DFT results

When Na2CuO2 [Immm] is calculated with r²SCAN+U, the formation energy relative to the convex hull is 14 meV/atom and the density ρ is 3.62 g/cm^3.
We ran r²SCAN+U on La3Cr4AmO12 [Pm] and found that its formation energy relative to the convex hull is 4 meV/atom, its density ρ is 7.51 g/cm^3 and its E_form (SOC) is -3.127 eV per atom.